CuFSeSr in No. 129
functional: SevenNet-0 (machine-learned potential)
volume of the unit cell: 149.0 Å³
number of formula units Z: 2

LaCr2Fe2Al8 in Fmmm
functional: r²SCAN
volume of the unit cell (52 atoms): 835.1 Å³
volume per atom: 16.06 Å³

BaNbO<sub>6</sub>PbTi in No. 139
functional: GGA-PBEsol
volume of the unit cell: 513.9 Å³
number of formula units Z: 4

La<sub>3</sub>O<sub>6</sub>Y in No. 148
functional: r²SCAN
volume of the unit cell (hexagonal axes, Z = 6): 1051 Å³
volume per atom: 17.51 Å³

BaPb<sub>4</sub>Te<sub>5</sub> in No. 71
functional: HSE
volume of the unit cell: 728.0 Å³
number of atoms in the cell: 20

H<sub>5</sub>K<sub>3</sub>Pt in No. 127
functional: r²SCAN
volume of the unit cell: 309.4 Å³
number of atoms in the cell: 18

Mg<sub>2</sub>PtSc<sub>2</sub> in No. 139
functional: r²SCAN
volume of the unit cell (10 atoms): 210.4 Å³

RbSr2BiO5 in Immm
functional: r2SCAN+D3(BJ)
volume of the unit cell (Z = 2): 306.7 Å³

ordered La<sub>2</sub>TiMg<sub>0.5</sub>Zn<sub>0.5</sub>N in No. 139
functional: GGA-PBEsol
volume of the unit cell: 438.3 Å³
number of atoms in the cell: 20

AuSnSbTe3 in P21/m
functional: PET-OMat-S (machine-learned potential)
volume of the unit cell: 380.3 Å³
number of formula units Z: 2
volume per atom: 31.69 Å³

Ge<sub>8</sub>Si<sub>3</sub>Sn in No. 156
functional: r²SCAN
volume of the unit cell (Z = 1): 276.2 Å³

Ca<sub>2</sub>HgSn in No. 139
functional: PET-MAD-S 1.6 (machine-learned potential)
volume of the unit cell: 224.8 Å³
number of formula units Z: 2

Fe3AlGe2 in Cmmm
functional: GGA-PBEsol
volume of the unit cell: 166.6 Å³
number of atoms in the cell: 12

Ba<sub>3</sub>Ga<sub>2</sub>N<sub>4</sub> in No. 52
functional: r²SCAN
volume of the unit cell: 656.6 Å³
number of atoms in the cell: 36
volume per atom: 18.24 Å³

B2 thallium chloride
functional: CHGNet 0.3.0 (machine-learned potential)
volume of the unit cell: 58.82 Å³
number of atoms in the cell: 2

ZnSnAsP in I212121
functional: r2SCAN+rVV10
volume of the unit cell (Z = 4): 377.9 Å³

rhombohedral V2GaC in R3m
functional: GGA-PBEsol
volume of the unit cell (hexagonal axes, Z = 3): 138.8 Å³
volume per atom: 11.57 Å³

Se<sub>4</sub>Si<sub>3</sub> in No. 12
functional: PET-OMAD-S (machine-learned potential)
volume of the unit cell: 282.2 Å³
number of formula units Z: 2
volume per atom: 20.16 Å³

spinel magnesium chromite
functional: CHGNet 0.3.0 (machine-learned potential)
remark: not the ground state
volume of the unit cell: 611.6 Å³
number of atoms in the cell: 56

BiPtI in P3m1
functional: r2SCAN+D4
volume of the unit cell (3 atoms): 85.98 Å³

AuFe<sub>4</sub>Sc in No. 216
functional: HISS
volume of the unit cell: 358.0 Å³
number of atoms in the cell: 24

AsOsS in No. 61
functional: r2SCAN+rVV10
volume of the unit cell: 385.4 Å³
number of formula units Z: 8

Cu<sub>2</sub>GaSc<sub>8</sub> in No. 12
functional: r²SCAN
volume of the unit cell: 461.3 Å³
number of formula units Z: 2

Ti3C2N in I4/mmm
functional: r²SCAN
volume of the unit cell (12 atoms): 119.2 Å³

ferroelectric lithium niobate
functional: r2SCAN+rVV10
volume of the unit cell (hexagonal axes): 313.8 Å³
number of formula units Z: 6

AlGaN<sub>2</sub> in No. 129
functional: GGA-PBEsol
volume of the unit cell: 70.99 Å³
number of formula units Z: 2
volume per atom: 8.873 Å³

UFe4Al8 in I4/mmm
functional: MACE-MPA-0 (machine-learned potential)
volume of the unit cell (Z = 2): 380.3 Å³
volume per atom: 14.63 Å³

CdCu<sub>2</sub>PbS<sub>2</sub>Se<sub>2</sub> in No. 5
functional: HSE
volume of the unit cell (Z = 2): 380.6 Å³
volume per atom: 23.79 Å³

AuKSe<sub>2</sub> in No. 127
functional: r²SCAN
volume of the unit cell: 223.3 Å³
number of atoms in the cell: 8

Li<sub>2</sub>LuS<sub>4</sub>Y in No. 119
functional: MS0
volume of the unit cell: 318.7 Å³
number of atoms in the cell: 16

AgPt<sub>5</sub> in No. 59
functional: r²SCAN
volume of the unit cell: 186.8 Å³
number of atoms in the cell: 12

In5Cl3I2 in C2/m
functional: r²SCAN
volume of the unit cell: 724.5 Å³
number of formula units Z: 2